B2 CoAl in Pm-3m by PBEsol → electron-phonon coupling constant λ 0.064, electrons' mean free path at 300 K 63.92 nm
L12 TiPd<sub>3</sub> in No. 221, at the lattice parameters of TiZn<sub>3</sub> by PBEsol (remark: doubtful) → electron-phonon coupling constant λ 0.067
Pt in No. 225, pressure: 3 GPa by r²SCAN → electron-phonon coupling constant λ 0.660, electrons' mean free path at 300 K 5.381 nm [measured: Pt (Fm-3m) at ambient pressure: electron–phonon coupling constant 0.6 (empirical, from tunnelling, Tc and specific heat)]
face-centered tetragonal In, +3% [100] uniaxial strain by PBEsol (remark: doubtful) → electron-phonon coupling constant λ 0.983, electrons' mean free path at 300 K 8.821 nm [measured: unstrained In (I4/mmm): electron–phonon coupling constant 0.8]
L12 LuAl3 in Pm-3m by PBEsol (remark: doubtful) → electron-phonon coupling constant λ 0.248
fluorite-type AuIn<sub>2</sub> by r²SCAN → electron-phonon coupling constant λ 0.410, electrons' mean free path at 300 K 15.04 nm
B1 HfC, pressure: 8 GPa by PBEsol → electron-phonon coupling constant λ 0.168, electrons' mean free path at 300 K 26.98 nm
AuCu3-type YIn<sub>3</sub>, pressure: 6 GPa by PBEsol → electron-phonon coupling constant λ 0.376, electrons' mean free path at 300 K 11.97 nm